With DFT-r2SCAN, we obtain for Pt5GeP (P4/mmm, No. 123) a formation energy per atom of -0.30 eV/atom.
Calculations on Ti3Rh (Pm-3n) with r2SCAN+rVV10 yield a formation energy per atom of -0.44 eV/atom.
With DFT-r2SCAN, we obtain for TiMnRh2 intermetallic (P4/mmm, No. 123) a formation energy per atom of -0.75 eV/atom.
With r2SCAN+rVV10, we obtain for the mercury tin fluoride Hg5Sn2F12 (P-1, No. 2) a formation energy per atom of -2.05 eV/atom.
With PET-OMAD-S (machine-learned potential), we obtain for Ru3Ga intermetallic (P6_3/mmc, No. 194) a formation energy per atom of 0.05 eV/atom.
Calculations on Y6PdBr10 (P-1) with r2SCAN+rVV10 yield a formation energy per atom of -1.81 eV/atom.
Calculations on MnSnN2 (I-42d) with DFT-r2SCAN yield a formation energy per atom of -0.17 eV/atom.
With DFT-r2SCAN, we obtain for Cs2HgO2 (I4/mmm) a formation energy per atom of -1.16 eV/atom.